DFT results

According to perturbation theory (r2SCAN), NaBiGeTe₃ (P3m1) has an ε_∞ (AMSET input) of 17.5.